We ran r2SCAN meta-GGA on double perovskite IrZnNd₂O₆ and found that its unit cell volume is 245.4 Å³ and its number of atoms in the cell is 20.
When IrFe₂OsTa₄ (space group R3̄m) is calculated with DFT (PBEsol), the unit cell volume (hexagonal axes) is 362.3 Å³ and the number of atoms in the cell is 24.
We ran r2SCAN meta-GGA on ZnLi₂Br₃Cl (space group Cm) and found that its unit cell volume is 366.3 Å³ and its number of atoms in the cell is 14.
We ran PET-OMAD-S (machine-learned potential) on HfAu2In (space group Fm-3m) and found that its unit cell volume is 299.4 Å³ and its number of formula units Z is 4.
We ran r2SCAN+U on Li₂VO₉S₂ (space group I4cm) and found that its unit cell volume (Z = 4) is 677.6 Å³.
We ran DFT (PBE) on Li3Si (space group C2/m) and found that its unit cell volume is 263.0 Å³ and its number of atoms in the cell is 16.
When HfTiN (space group Cmmm) is calculated with DFT (PBE), the unit cell volume is 167.3 Å³ and the number of formula units Z is 4.
When SnPbSe₂ (space group P4mm) is calculated with vdW-DF3-opt2, the unit cell volume is 113.5 Å³ and the number of atoms in the cell is 4.
When NbN (space group Fm3̄m) is calculated with DFT (PBE), the unit cell volume (Z = 4) is 88.31 Å³.
We ran DFT (PBEsol) on Mg2GeO4 (space group Fd-3m) and found that its unit cell volume is 563.7 Å³, its number of formula units Z is 8 and its volume per atom is 10.07 Å³.
We ran PET-OMAD-S+D3(BJ) (machine-learned potential) on Al₃Ga₂P₅ (space group C2) and found that its unit cell volume is 396.0 Å³ and its number of formula units Z is 2.
When alpha-SnO is calculated with optB86b-vdW, the unit cell volume (Z = 2) is 70.88 Å³.